Calculations on Cu1 Ni15 Sn4 in No. 123 with r²SCAN yield a magnetic polarization J of 0.15 T and a spin polarization at the Fermi level of -61 %. With r2SCAN+rVV10, we obtain for Fd-3m MgCu2(100) on Pnma GeSe(001) (remark: this method failed a lab check: work of separation) an ideal work of separation of 1.45 J/m². With SOGGA, we obtain for substitutional selenium on the tellurium site (Se_Te) (site 3 of 4) in Cd3 Mg3 S2 Te4 in No. 1 (on 1 of 12 sublattice sites) (remark: doubtful: it includes the strain energy of another functional's geometry) a substitution energy E_sub of -0.5 eV. With rev-vdW-DF2, we obtain for Hf1 Se6 Sn1 Zr1 in No. 156 an E_form of -1.0 eV per atom. With r²SCAN, we obtain for the (10-1) surface of YO(OH) in P21/m (ending in H over O) a bulk CBM minus lowest unoccupied surface-state energy of 0.14 eV and a mean of the two principal surface stresses (tension positive) of 1.3 N/m. Calculations on amorphous Hf71Al29 oxide with r2SCAN+rVV10 (remark: a learned potential made the glass) yield a material density of 8.08 g/cm³. With r2SCAN+rVV10, we obtain for ordered Ba0.5Sr1.5Pt in No. 12 a G-modulus of 8.8 GPa, a Young's modulus of 23.1 GPa, a Poisson coefficient of 0.30, a D_calc of 5.55 g/cm³, a hydrostatic bulk modulus of 18.5 GPa and an elastic anisotropy index Aᵁ of 0.71. With r2SCAN+U, we obtain for Cl8 Na2 Pb1 U1 in No. 10 a principal EFG component V_zz at the Na site of 0.69 ×10²¹ V/m², an EFG asymmetry (Na) of 0.43, an absolute value of the nuclear quadrupole coupling constant of sodium of 1.74 MHz, a highest ν_NQR(Na) of 0.897 MHz, a principal EFG component V_zz at the Pb site of -36.9 ×10²¹ V/m² and an EFG asymmetry (Pb) of 0.28. Calculations on AlAsSiSe in P3m1 with LDA (remark: without LO-TO splitting) yield a highest phonon wavenumber at q = 0 (without LO–TO splitting) of 493 cm^-1. Calculations on Bi2 Sn1 Te4 in No. 166 (temperature: 300) with r2SCAN+rVV10 yield a lattice thermal conductivity κ_L in the c direction at 300 K from the phonon BTE with the r2SCAN functional of 0.59 W/mK. With r²SCAN, we obtain for Ag1 Al1 in No. 187 an Ag-4d N(E_F) per eV per Ag atom of 0.047 and an Al-3p N(E_F) per eV per Al atom of 0.22. With r2SCAN+U shifted to the HSE06 gap, we obtain for Li2PbUBr8 in P-1 a principal refractive index at 589 nm (36° from b) of 1.86, a n(589 nm) at 19° from c of 1.95 and a refractive index for 589 nm light polarised at an angle of 42° to the a-axis of 1.96. With r2SCAN, static, by perturbation theory, we obtain for YAB (yttrium aluminum borate) in No. 155 a max. static d_eff (all polarizations parallel) of 1.84 pm/V and a static Kurtz–Perry effective NLO coefficient d_KP of 1.27 pm/V. With SCAN+rVV10, we obtain for Cr1 Fe2 Ni5 in No. 139 (-2% (001) biaxial strain) a density of states within about 0.2 eV of the Fermi energy of 0.854 states/eV per atom, a near-E_F spin polarization of -2.97 % and a maximum site-projected spin moment of 2.776 Bohr magnetons. With r2SCAN with HSE06 band edges, we obtain for an IrSi contact on Si (110), with segregated Zn (remark: this method failed its lab check) an E_c − E_F at the interface of 0.67 eV and an E_F − E_v at the interface of 0.45 eV. With r2SCAN+rVV10, we obtain for Ag1 Cl6 Np1 in No. 12 a theoretical bandgap of 0.5 eV. With r²SCAN, we obtain for Ba3 I2 O6 Se2 in No. 15 an energy above the ground-state hull of 0.0 meV per atom, a cohesive energy (E_coh) of 4.44 eV per atom, a D_calc of 4.81 g/cm³ and a ΔE_f with SOC of -2.068 eV per atom. With r²SCAN, we obtain for Mg1 Se4 V2 in No. 12 an electron density-of-states effective mass of 6.4 m₀, an effective DOS N_c (T = 300 K) of 4.1e+20 cm^-3, a separation between the lowest conduction band and the next one of the same spin of 0.06 eV, an energy of the opposite-spin conduction band minimum above the CBM of 0.62 eV, a hole eff. mass of 1.9 m₀ and a valence band DOS mass of 2.0 m₀. With r²SCAN, we obtain for C2 Hf2 In1 Ta1 in No. 194 a real permittivity ε′ at 633 nm of 3.7 and a dielectric loss factor ε″ at 633 nm wavelength of 23. With r2SCAN+rVV10, we obtain for ScNiSb (110) (F-43m) covered by WSi2 (101) (I4/mmm) (remark: this method failed a lab check: work of separation) an ideal work of separation of 2.49 J/m². With r2SCAN + spin-orbit coupling, we obtain for Pt2 Se3 Tl1 in No. 164 (remark: The undoped crystal's own electrons and holes change the coefficient by 10 μV/K or more up to 10¹⁸ per cm³ at 600 K and up to 10¹⁹ at 900 K, and the second set's often at heavier doping and lower temperature too. Those values hang on the gap, and on giving electrons and holes the same relaxation time. r2SCAN usually makes a gap too narrow. HSE06 gives these bands a gap of 0.92 eV) a thermopower S (undoped, a direction, 600 K) of -62 uV/K, a thermopower S (undoped, a direction, 900 K) of -55 uV/K, a S_c (undoped, 600 K) of 194 uV/K and a S_c (undoped, 900 K) of 117 uV/K. With r²SCAN, we obtain for neptunium(IV) selenite in No. 14 an energy above the ground-state hull of 0.0 meV per atom, a cohesive energy (E_coh) of 4.71 eV per atom, a D_calc of 6.13 g/cm³ and a ΔE_f with SOC of -1.768 eV per atom. Calculations on Li5 P1 S1 in No. 123 (+1.6% strain along [001], no Poisson relaxation) with r²SCAN yield a low-frequency dielectric constant of 15. With PET-MAD-S 1.6+D3(BJ) (machine-learned potential), we obtain for carbon disulphide in No. 167 (at 8 GPa) a volume of 18 A^3/atom. With r²SCAN, we obtain for Au1 Ba2 Pd4 Sn3 in No. 115 an imaginary part of the dielectric constant due to interband transitions at 0.5 eV of 63, an imaginary part of the dielectric constant due to interband transitions at 0.75 eV of 53, an imaginary part of the dielectric constant due to interband transitions at 1 eV of 25, an imaginary part of the dielectric constant due to interband transitions at 1.25 eV of 20, an imaginary part of the dielectric constant due to interband transitions at 1.5 eV of 14 and an imaginary part of the dielectric constant due to interband transitions at 2 eV of 9.2. With r²SCAN, we obtain for Mg1 Ru1 Sn1 in No. 43 a principal EFG component V_zz at the Mg site of -1.48 ×10²¹ V/m², an EFG asymmetry (Mg) of 0.54, an absolute value of the nuclear quadrupole coupling constant of magnesium of 7.12 MHz, a highest ν_NQR(Mg) of 2.03 MHz, a principal EFG component V_zz at the Ru site of -4.76 ×10²¹ V/m² and an EFG asymmetry (Ru) of 0.88. Calculations on Cd1 Cs1 F6 Ga1 in No. 74 with r²SCAN yield an average Bader volume of Cs of 38.2 Å3, an average Bader volume of Cd of 14.5 Å3, an average Bader volume of Ga of 6.3 Å3 and an average Bader volume of F of 15.2 Å3. Calculations on Ag2 Zr1 in No. 139 with r²SCAN yield an unscreened Drude ħω_p of 2.96 eV, an unscreened plasma energy (minimum over polarisation directions) of 2.36 eV, a lowest plasmon frequency of 11.04 eV, a plasmonic figure of merit −ε′/ε″ at 633 nm of 0.09, a solar absorptance at zero transmittance of 45 % and a daylight transmittance of a 10 nm film of 26 %. Calculations on C3 Sn3 Ta2 Y4 in No. 15 with r²SCAN yield an Y 4d orbital occupancy per atom of 2.1, a Ta 5d orbital occupancy per atom of 3.7, a Sn 5s orbital occupancy per atom of 1.4, a centroid of the occupied Sn 5s PDOS (E_F = 0) of -7.55 eV, a Sn 5p orbital occupancy per atom of 2.8 and a centroid of the occupied Sn 5p PDOS (E_F = 0) of -2.76 eV. With r²SCAN, we obtain for Al1 Ca2 in No. 12 an energy above the ground-state hull of 40 meV per atom, a cohesive energy (E_coh) of 2.76 eV per atom and a D_calc of 1.72 g/cm³. With r2SCAN+U+rVV10, we obtain for C4H16Mn2N2O14P2 in No. 14 an average Bader volume of N of 12.8 Å3, an average Bader volume of H of 3.2 Å3, an average Bader volume of Mn of 10.2 Å3, an average Bader volume of C of 6.2 Å3, an average Bader volume of P of 2.8 Å3 and an average Bader volume of O of 16.1 Å3. Calculations on Cs2Pb3Po(CO3)2F2 in R3m with PBE0 yield a theoretical bandgap of 2.8 eV.